Simulation summary

nickel trialuminide (P-6m2) / DFT-PBE / density of states within about 0.2 eV of the Fermi energy 0.417 states/eV per atom